Computed values

formula & space group & theory & cell volume [Å³] & number of atoms in the cell \\
\hline
rock salt LiBr & - & r2SCAN0 & 163.3 & 8 \\
In2Sb2TeS5 & Cm & r2SCAN+D3(BJ)-ATM & 506.7 & 20 \\